Simulation summary

formula	space group	system	theory	lowest optical-branch frequency at the BZ center (negative for an imaginary mode) [cm^-1]
Ni2PtAg3Bi6	R-3	+1% biaxial strain in the (0001) plane, other dimensions held	DFT-r2SCAN	53.84